Calculated properties

1. zinc blende ZnS: GGA-PBE cell volume (8 atoms) 161.8 Å³
2. HgS in P63mc: r²SCAN+rVV10 unit cell volume 409.8 Å³, number of atoms in the cell 16
3. Al₅AsSb₄ in No. 123: PET-OMAD-S (machine-learned potential) cell volume V 209.3 Å³, number of formula units Z 1, volume per atom 20.93 Å³
4. brucite-type H₂CoO₂: rev-vdW-DF2 cell volume V (5 atoms) 38.59 Å³, volume per atom 7.718 Å³
5. CuAu-type NaBi: r²SCAN volume of the conventional unit cell (Z = 1) 56.45 Å³
6. MnNi₆Ga in No. 187: r²SCAN unit cell volume 89.39 Å³, number of formula units Z 1
7. Pt5TlP in P4/mmm: r²SCAN cell volume (Z = 1) 112.8 Å³
8. Zn₃SiS in No. 156: GGA-PBEsol unit cell volume (Z = 1) 91.82 Å³